Computed values

B-Ta₂O₅ (C2/c, No. 15) by r²SCAN, quasi-harmonic to first order, at constant pressure, with the electrons' part, if any → CP (r²SCAN, T = 300 K) 130.2 J/(mol K); vs measured: Ta2O5 (phase not stated): heat capacity 135 J/(mol K) (300 K, crystalline material)
CuZn2ScO4 (P-3m1) by r²SCAN, quasi-harmonic to first order, at constant pressure, with the electrons' part, if any → CP (r²SCAN, T = 300 K) 158.4 J/(mol K)
Ru₂Rh (Cmcm, No. 63) by r²SCAN, quasi-harmonic to first order, at constant pressure, with the electrons' part, if any → CP (r²SCAN, T = 300 K) 72.3 J/(mol K)
B20 CoSi (P213) by r²SCAN, quasi-harmonic to first order, at constant pressure, with the electrons' part, if any → CP (r²SCAN, T = 300 K) 43.2 J/(mol K); vs measured: heat capacity 10.6 cal/(mol K) (293 K)